PBEsol+DMFT gives BaNiSn [C2/m] a coefficient of the T-linear term in the electronic heat capacity of 5.448 mJ/(mol K²).
PBEsol+DMFT predicts that Cu3Ni2Co [Pm, monoclinic] has a coefficient of the T-linear term in the electronic heat capacity of 73.62 mJ/(mol K²).